Computed values

With r2SCAN, we obtain for WGaS<sub>4</sub> [C2/m] a cell volume (24 atoms) of 463.1 Å³.
With r2SCAN, we obtain for Sr<sub>3</sub>Bi<sub>2</sub>O<sub>6</sub> [I4/mmm] a cell volume (22 atoms) of 392.9 Å³ and a volume per atom of 17.86 Å³.
Calculations on SrCaCu [Pnma] with r2SCAN yield a cell volume of 387.4 Å³ and a number of atoms in the cell of 12.
Calculations on PtCoNi<sub>6</sub> [P4/mmm] with SevenNet-l3i5 (machine-learned potential) yield a cell volume (8 atoms) of 91.98 Å³ and a volume per atom of 11.50 Å³.
Calculations on CuBiF4 [R-3m] with PBE yield a cell volume (hexagonal axes) of 266.5 Å³ and a number of atoms in the cell of 18.
With PBEsol, we obtain for Ta<sub>3</sub>Ru<sub>2</sub> [P4/mmm] a cell volume of 159.0 Å³, a number of atoms in the cell of 10 and a volume per atom of 15.90 Å³.
With PET-OMAD-S (machine-learned potential), we obtain for GeSc2Te4 [I-4m2] a cell volume of 391.7 Å³, a number of formula units Z of 2 and a volume per atom of 27.98 Å³.
With GAM, we obtain for ordered Rb<sub>0.5</sub>K<sub>0.5</sub>LiTe [P4mm] a cell volume of 201.2 Å³ and a number of atoms in the cell of 6.
With r2SCAN+rVV10, we obtain for tetragonal BiOCl [P4/nmm] a cell volume (Z = 2) of 111.6 Å³.
Calculations on ZnInGeAs<sub>3</sub> [Cm] with MACE-MPA-0 (machine-learned potential) yield a cell volume of 307.4 Å³ and a number of atoms in the cell of 12.
Calculations on Zn<sub>3</sub>TeO<sub>6</sub> [R3] with r2SCAN+rVV10 yield a cell volume (hexagonal axes) of 318.6 Å³ and a number of formula units Z of 3.
With r2SCAN, we obtain for ordered Ga<sub>0.4</sub>Al<sub>0.6</sub>Sb<sub>0.8</sub>As<sub>0.2</sub> [Imm2] a cell volume (20 atoms) of 557.3 Å³.